With r²SCAN, we obtain for Ti2Te [Cmcm] a plasma frequency of 3.19 eV, a rms Fermi velocity of 3.47 ×10⁵ m/s, a resistivity times mean free path of 18.3 ×10⁻¹⁶ Ω m², a lowest plasma frequency of 2.85 eV, a highest plasma frequency of 3.39 eV and a resistivity times mean free path along best axis of 17.6 ×10⁻¹⁶ Ω m².

Calculations on full-Heusler GeLiPd2 with r²SCAN yield a plasma frequency of 7.23 eV, a rms Fermi velocity of 8.17 ×10⁵ m/s and a resistivity times mean free path of 7.87 ×10⁻¹⁶ Ω m².